Computed values

| Compound | Symmetry | Method | Result |
|---|---|---|---|
| YGa4N5 | R-3m | PET-OMat-S (machine-learned potential) | volume of the conventional unit cell (hexagonal axes) 322.8 Å³; number of formula units Z 3; volume per atom 10.76 Å³ |
| Al$_8$NiSc$_2$ | P4/mmm, tetragonal | HSEsol | volume of the conventional unit cell 177.8 Å³; number of atoms in the cell 11 |